| compound | symmetry | functional | remark | result |
|---|---|---|---|---|
| Li$_2$SnSe$_3$ | #9 | r2SCAN with spin–orbit coupling | - | electrical conductivity per relaxation time σ/τ of the undoped material at 900 K 0.00019 ×10¹⁸ per Ω m s |
| Ag$_2$InAlSe$_4$ | #82 | r2SCAN with spin–orbit coupling | The undoped crystal's own electrons and holes change the coefficient by 10 μV/K or more up to 10¹⁸ per cm³ at 900 K, and the second set's often at heavier doping and lower temperature too. Those values hang on the gap, and on giving electrons and holes the same relaxation time. r2SCAN usually makes a gap too narrow. HSE06 gives these bands a gap of 1.57 eV | undoped conductivity σ along lattice vector a divided by scattering time τ at 600 K 0.00024 ×10¹⁸ per Ω m s; undoped conductivity σ along lattice vector a divided by scattering time τ at 900 K 0.014 ×10¹⁸ per Ω m s; c-axis electrical conductivity per relaxation time σ/τ of the undoped material at 600 K 0.00024 ×10¹⁸ per Ω m s; c-axis electrical conductivity per relaxation time σ/τ of the undoped material at 900 K 0.014 ×10¹⁸ per Ω m s |
| CaBi$_3$O$_6$ | #148 | HSE06 with spin–orbit coupling | - | undoped conductivity σ along lattice vector a divided by scattering time τ at 300 K 25 ×10¹⁸ per Ω m s; undoped conductivity σ along lattice vector a divided by scattering time τ at 600 K 25 ×10¹⁸ per Ω m s; undoped conductivity σ along lattice vector a divided by scattering time τ at 900 K 24 ×10¹⁸ per Ω m s; c-axis electrical conductivity per relaxation time σ/τ of the undoped material at 300 K 520 ×10¹⁸ per Ω m s; c-axis electrical conductivity per relaxation time σ/τ of the undoped material at 600 K 510 ×10¹⁸ per Ω m s; c-axis electrical conductivity per relaxation time σ/τ of the undoped material at 900 K 490 ×10¹⁸ per Ω m s |
| TlBiS2 | R-3m | HSE06 with spin–orbit coupling | - | undoped conductivity σ along lattice vector a divided by scattering time τ at 300 K 0.0028 ×10¹⁸ per Ω m s; undoped conductivity σ along lattice vector a divided by scattering time τ at 600 K 0.11 ×10¹⁸ per Ω m s; undoped conductivity σ along lattice vector a divided by scattering time τ at 900 K 0.56 ×10¹⁸ per Ω m s; c-axis electrical conductivity per relaxation time σ/τ of the undoped material at 300 K 0.0019 ×10¹⁸ per Ω m s; c-axis electrical conductivity per relaxation time σ/τ of the undoped material at 600 K 0.071 ×10¹⁸ per Ω m s; c-axis electrical conductivity per relaxation time σ/τ of the undoped material at 900 K 0.37 ×10¹⁸ per Ω m s |
| orthorhombic dicalcium stannide | - | r2SCAN with spin–orbit coupling | The undoped crystal's own electrons and holes change the coefficient by 10 μV/K or more up to 10¹⁹ per cm³ at 600 K and up to 10²⁰ at 900 K, and the second set's often at heavier doping and lower temperature too. Those values, of which some even have their sign reversed, hang on the gap, and on giving electrons and holes the same relaxation time. r2SCAN usually makes a gap too narrow. HSE06 gives these bands a gap of 0.37 eV | c-axis electrical conductivity per relaxation time σ/τ of the undoped material at 300 K 0.0022 ×10¹⁸ per Ω m s; c-axis electrical conductivity per relaxation time σ/τ of the undoped material at 600 K 0.16 ×10¹⁸ per Ω m s; c-axis electrical conductivity per relaxation time σ/τ of the undoped material at 900 K 0.84 ×10¹⁸ per Ω m s |
| Zn$_2$GeSiP$_4$ | #82 | r2SCAN with spin–orbit coupling | - | electrical conductivity per relaxation time σ/τ of the undoped material at 900 K 0.0015 ×10¹⁸ per Ω m s |
| Bi4Te3Se3 | R3m | HSE06 with spin–orbit coupling | - | electrical conductivity per relaxation time σ/τ of the undoped material at 300 K 0.076 ×10¹⁸ per Ω m s; electrical conductivity per relaxation time σ/τ of the undoped material at 600 K 0.80 ×10¹⁸ per Ω m s; electrical conductivity per relaxation time σ/τ of the undoped material at 900 K 2.1 ×10¹⁸ per Ω m s |
| RbAuBr$_3$ | #12 | r2SCAN with spin–orbit coupling | The undoped crystal's own electrons and holes change the coefficient by 10 μV/K or more up to 10¹⁹ per cm³ at 600 K and up to 10²⁰ at 900 K, and the second set's often at heavier doping and lower temperature too. Those values, of which some even have their sign reversed, hang on the gap, and on giving electrons and holes the same relaxation time. r2SCAN usually makes a gap too narrow. HSE06 gives these bands a gap of 0.76 eV | undoped electrical conductivity over relaxation time along the best-conducting direction at 300 K 0.0043 ×10¹⁸ per Ω m s; undoped electrical conductivity over relaxation time along the best-conducting direction at 600 K 0.51 ×10¹⁸ per Ω m s; undoped electrical conductivity over relaxation time along the best-conducting direction at 900 K 3.0 ×10¹⁸ per Ω m s; σ$_2$/τ (undoped, 300 K) 0.0029 ×10¹⁸ per Ω m s; σ$_2$/τ (undoped, 600 K) 0.30 ×10¹⁸ per Ω m s; σ$_2$/τ (undoped, 900 K) 1.7 ×10¹⁸ per Ω m s |
| InAlTe2 | I4/mcm | r2SCAN with spin–orbit coupling | The undoped crystal's own electrons and holes change the coefficient by 10 μV/K or more up to 10¹⁹ per cm³ at 300 K, up to 10¹⁹ at 600 K and up to 10²⁰ at 900 K, and the second set's often at heavier doping and lower temperature too. Those values hang on the gap, and on giving electrons and holes the same relaxation time. r2SCAN usually makes a gap too narrow. HSE06 gives these bands a gap of 0.18 eV | undoped conductivity σ along lattice vector a divided by scattering time τ at 300 K 0.55 ×10¹⁸ per Ω m s; undoped conductivity σ along lattice vector a divided by scattering time τ at 600 K 2.4 ×10¹⁸ per Ω m s; undoped conductivity σ along lattice vector a divided by scattering time τ at 900 K 5.0 ×10¹⁸ per Ω m s; c-axis electrical conductivity per relaxation time σ/τ of the undoped material at 300 K 0.23 ×10¹⁸ per Ω m s; c-axis electrical conductivity per relaxation time σ/τ of the undoped material at 600 K 1.3 ×10¹⁸ per Ω m s; c-axis electrical conductivity per relaxation time σ/τ of the undoped material at 900 K 3.3 ×10¹⁸ per Ω m s |
| ReGaSi | P4/nmm | r2SCAN with spin–orbit coupling | The undoped crystal's own electrons and holes change the coefficient by 10 μV/K or more up to 10¹⁸ per cm³ at 300 K, up to 10¹⁹ at 600 K and up to 10²⁰ at 900 K, and the second set's often at heavier doping and lower temperature too. Those values hang on the gap, and on giving electrons and holes the same relaxation time. HSE06 gives these bands a gap of 0.63 eV | electrical conductivity per relaxation time σ/τ of the undoped material at 300 K 0.017 ×10¹⁸ per Ω m s; electrical conductivity per relaxation time σ/τ of the undoped material at 600 K 0.67 ×10¹⁸ per Ω m s; electrical conductivity per relaxation time σ/τ of the undoped material at 900 K 2.9 ×10¹⁸ per Ω m s |
| α-disodium disulfide | #189 | HSE06 with spin–orbit coupling | - | electrical conductivity per relaxation time σ/τ of the undoped material at 900 K 0.00010 ×10¹⁸ per Ω m s |
| ordered GeSe$_{0.75}$S$_{0.25}$ | #2 | HSE06 with spin–orbit coupling | - | undoped electrical conductivity over relaxation time along the best-conducting direction at 900 K 0.0035 ×10¹⁸ per Ω m s; σ$_2$/τ (undoped, 900 K) 0.0018 ×10¹⁸ per Ω m s; smallest eigenvalue of the σ/τ tensor at zero doping and 900 K 0.0014 ×10¹⁸ per Ω m s |